First-principles data

crystal & symmetry & system & theory & largest atomic spin magnetic moment [μ_B] \\
\hline
Rb$_{2}$CrF$_{5}$ & P4/mmm & - & rMGGAC & 2.842 \\
MgMnC$_{2}$O$_{6}$ & R$\bar{3}$ & -1.5% biaxial (10$\bar{1}$0) strain at constant perpendicular cell length & r²SCAN+rVV10 & 4.435 \\
Fe$_{2}$MnSnN & P4/mmm & gallium-on-tin substitution (Ga$_\text{Sn}$), x_Ga = 25% & SOGGA & 1.200 \\
murdochite-type Mg$_{6}$MnO$_{8}$ & - & - & r2SCAN & 2.661 \\